La4RuCu3 in P4/mmm by r²SCAN => conventional cell volume (Z = 1) 190.6 Å³, volume per atom 23.82 Å³
Li3Tl3Cu2In2S10 in C2 by r²SCAN => unit-cell volume 908.8 Å³, number of formula units Z 2
Au2BiK in Pmmn by r²SCAN => cell volume V 249.0 Å³, number of atoms in the cell 8, volume per atom 31.13 Å³
orthorhombic TlO4Cl in Pnma by r²SCAN => volume of the unit cell 400.4 Å³, number of formula units Z 4
AuCu2GaSe4 in I-42m by GGA-PBEsol => unit cell volume 348.9 Å³, number of formula units Z 2
Pb2Ac2O7 in Fd-3m by r2SCAN+rVV10 => cell volume 1398 Å³, number of formula units Z 8
AgCu2Ni in I4/mmm by EAM (force field) => volume of the unit cell (8 atoms) 106.5 Å³
Be2(AsO4)(OH)·2H2O in P21/c by r2SCAN+rVV10 => cell volume V 571.8 Å³, number of atoms in the cell 60
BaSrY2S5 in P21/m by r²SCAN => cell volume 484.0 Å³, number of atoms in the cell 18
LiGeBO3 in Cc by r²SCAN => unit cell volume (Z = 4) 290.2 Å³, volume per atom 12.09 Å³
YTaO4 in I-4m2 by GGA-PBEsol => cell volume V (Z = 2) 175.1 Å³
LaNi2SiSn in I4mm by GGA-PBEsol => unit cell volume 179.8 Å³, number of formula units Z 2, volume per atom 17.98 Å³